Computed values

With DFT-r2SCAN, we obtain for Cs1 K2 O7 Rb1 V2 (space group C2/m) a distance to the next valence band of 0.03 eV.
Calculations on TlCuHfSe3 (space group Cmcm) (at 300 K) with DFT-r2SCAN yield a lattice thermal conductivity within one 100 nm grain (a) of 1.2 W/(m K), a lattice thermal conductivity within one 100 nm grain (b) of 0.25 W/(m K) and a lattice thermal conductivity within one 100 nm grain (c) of 0.97 W/(m K).